rhombohedral In3Ga2P3As2 (R3m) / DFT (PBEsol) / volume of the conventional unit cell (hexagonal axes) 729.3 Å³ / number of atoms in the cell 30
orthorhombic Ti3Ge2Si4 (C222) / SevenNet-l3i5 (machine-learned potential) / volume of the conventional unit cell 265.6 Å³ / number of atoms in the cell 18 / volume per atom 14.76 Å³
rhombohedral ordered Mg0.4Cd0.6O (R3m) / DFT (PBE) / volume of the conventional unit cell (hexagonal axes, 30 atoms) 451.9 Å³ / volume per atom 15.06 Å³
L12 YPt3 / PET-MAD-S 1.6 (machine-learned potential) / volume of the conventional unit cell (4 atoms) 69.26 Å³
orthorhombic LaNi7In6 (Ibam) / DFT (PBE) / volume of the conventional unit cell (56 atoms) 955.4 Å³
trigonal H2NiO2 (P3m1) / rev-vdW-DF2 (remark: not the ground state) / volume of the conventional unit cell (5 atoms) 40.50 Å³
orthorhombic HfVO4 (Pmmm) / DFT (PBEsol) / volume of the conventional unit cell 134.2 Å³ / number of formula units Z 2
half-Heusler ScNiSb (F-43m) / r2SCAN meta-GGA / volume of the conventional unit cell (Z = 4) 224.4 Å³ / volume per atom 18.70 Å³
tetragonal HfZrTa2V4Ge4 (I4mm) / r2SCAN meta-GGA / volume of the conventional unit cell 379.9 Å³ / number of formula units Z 2
monoclinic AgNO3·H2O (C2) / r2SCAN meta-GGA / volume of the conventional unit cell (Z = 4) 369.0 Å³
TaSi (Fm-3m) / DFT (PBE) / volume of the conventional unit cell (8 atoms) 136.7 Å³ / volume per atom 17.09 Å³
Ru7Co (Fm-3m) / r2SCAN meta-GGA / volume of the conventional unit cell (32 atoms) 423.0 Å³
hexagonal SrAuAs (P63/mmc) / RPBE / volume of the conventional unit cell 159.1 Å³ / number of formula units Z 2
cubic ordered InSb0.125As0.875 (F-43m) / r2SCAN meta-GGA / volume of the conventional unit cell (64 atoms) 1876 Å³
tetragonal TiCu2Al (P4mm) / DFT (PBE) / volume of the conventional unit cell 55.79 Å³ / number of formula units Z 1
orthorhombic Cd2HgTe3 (Imm2) / r2SCAN meta-GGA / volume of the conventional unit cell (12 atoms) 424.0 Å³ / volume per atom 35.33 Å³